DFT results

Ti2AgC (space group R-3m) by r2SCAN -> E_hull 53 meV per atom, cohesive energy per atom 5.49 eV/atom, Fermi-level density of states 0.66 per eV per atom, band value of the electronic specific heat coefficient 6.24 mJ/(mol K²), crystallographic density D_x 6.33 g/cm^3
Sc4Pt2Zn5 (space group P2/m) by r2SCAN -> E_hull 120 meV per atom, cohesive energy per atom 3.79 eV/atom, Fermi-level density of states 0.54 per eV per atom, band value of the electronic specific heat coefficient 14.1 mJ/(mol K²), crystallographic density D_x 7.46 g/cm^3, E_form (SOC) -0.619 eV/atom
Cl8 Cu1 Mn2 Sn1 (space group P2/m) by r2SCAN+U -> E_hull 78 meV per atom, Fermi-level density of states 0.27 per eV per atom, band value of the electronic specific heat coefficient 7.6 mJ/(mol K²), crystallographic density D_x 3.32 g/cm^3, E_form (SOC) -1.216 eV/atom
Y3Fe2Sn4 (space group P-1) by r2SCAN -> E_hull 85 meV per atom, cohesive energy per atom 4.37 eV/atom, Fermi-level density of states 0.38 per eV per atom, band value of the electronic specific heat coefficient 8.10 mJ/(mol K²), crystallographic density D_x 6.67 g/cm^3, E_form (SOC) -0.509 eV/atom
La2Ni4CuAs3 (space group P-4m2) by r2SCAN -> E_hull 29 meV per atom, cohesive energy per atom 4.70 eV/atom, Fermi-level density of states 0.48 per eV per atom, band value of the electronic specific heat coefficient 11.3 mJ/(mol K²), crystallographic density D_x 8.01 g/cm^3
Ba2Ir4Sn3Sb (space group P-4m2) by r2SCAN -> E_hull 59 meV per atom, cohesive energy per atom 5.00 eV/atom, Fermi-level density of states 0.54 per eV per atom, band value of the electronic specific heat coefficient 12.6 mJ/(mol K²), crystallographic density D_x 10.87 g/cm^3, E_form (SOC) -0.489 eV/atom
SrRhAl4Si2 (space group P4/mmm) by r2SCAN -> E_hull 0.0 meV per atom, cohesive energy per atom 4.45 eV/atom, Fermi-level density of states 0.20 per eV per atom, band value of the electronic specific heat coefficient 3.68 mJ/(mol K²), crystallographic density D_x 4.01 g/cm^3
Cu1 Se5 Sr2 Ti1 (space group Cmc21) by r2SCAN -> E_hull 79 meV per atom, cohesive energy per atom 4.21 eV/atom, Fermi-level density of states 0.45 per eV per atom, band value of the electronic specific heat coefficient 9.54 mJ/(mol K²), crystallographic density D_x 5.16 g/cm^3
Cr2 Mo1 V8 (space group C2/m) by r2SCAN -> E_hull 37 meV per atom, cohesive energy per atom 4.55 eV/atom, Fermi-level density of states 1.25 per eV per atom, band value of the electronic specific heat coefficient 32.3 mJ/(mol K²), crystallographic density D_x 6.94 g/cm^3
Ge2 Sn1 Sr2 (space group Cmmm) by r2SCAN -> E_hull 36 meV per atom, cohesive energy per atom 3.55 eV/atom, Fermi-level density of states 0.29 per eV per atom, band value of the electronic specific heat coefficient 3.45 mJ/(mol K²), crystallographic density D_x 5.17 g/cm^3, E_form (SOC) -0.627 eV/atom
Fe8 Sc3 Ta1 (space group P3m1) by r2SCAN -> E_hull 18 meV per atom, cohesive energy per atom 4.92 eV/atom, Fermi-level density of states 0.31 per eV per atom, band value of the electronic specific heat coefficient 8.9 mJ/(mol K²), crystallographic density D_x 7.38 g/cm^3, E_form (SOC) -0.142 eV/atom
Ca1 Ga2 Rh2 (space group P4/mbm) by r2SCAN -> E_hull 88 meV per atom, cohesive energy per atom 4.42 eV/atom, Fermi-level density of states 0.32 per eV per atom, band value of the electronic specific heat coefficient 3.75 mJ/(mol K²), crystallographic density D_x 7.97 g/cm^3